With r²SCAN, we obtain for Sr3Sn2O7 (I4/mmm, tetragonal) an average Sr Bader charge of 1.62 e, an average Sn Bader charge of 2.59 e and an average O Bader charge of -1.44 e.
With GGA-PBEsol, we obtain for ordered W0.8Mo0.2N (P-6m2, hexagonal) a volume of 10.1 Å³ per atom.
Calculations on LaCrAl4 (Pmma, orthorhombic) with r²SCAN yield a magnetisation μ_0M of 0.28 T and a degree of spin polarisation at the Fermi energy of -61 %.
Calculations on LaZrZn4 (P6/mmm, hexagonal) with r²SCAN yield a lanthanum 5d occupation number per atom of 2.5, an occupied La 5d band center relative to the Fermi level of -1.51 eV, a lanthanum 4f occupation number per atom of 0.1, an occupied La 4f band center relative to the Fermi level of -1.17 eV, a zirconium 4d occupation number per atom of 3.7 and an occupied Zr 4d band center relative to the Fermi level of -1.78 eV.
With r2SCAN+U, we obtain for NiRhIrO6 (P-31c, trigonal) a μ_Ni of -1.60 μB, a μ_Rh of 0.56 μB, a μ_Ir of 0.89 μB and a μ_O of 0.26 μB.
Calculations on P-3m1 SiTe2(0001) on P4/ncc Sr3SiO5(110) with r2SCAN+rVV10 with HSE06 band edges (remark: this method failed a lab check: a barrier's change between two metals on one substrate) yield an electron injection barrier of 4.45 eV and a hole injection barrier of 1.16 eV.
With r2SCAN+U, we obtain for CaVP2O7 (P21/c) an E above hull of 22 meV/atom and a crystal density of 3.35 g/cm^3.
Calculations on BaPdPt2 (R-3m, rhombohedral) with r²SCAN yield a plasma frequency of 2.63 eV, a root-mean-square Fermi velocity of 2.92 ×10⁵ m/s, an electrical resistivity times electron MFP of 24.3 ×10⁻¹⁶ Ω m², a lowest free-carrier plasma energy of 1.28 eV, an ω_p,max of 3.09 eV and a resistivity scaling figure of merit ρλ for the best axis of 18.1 ×10⁻¹⁶ Ω m².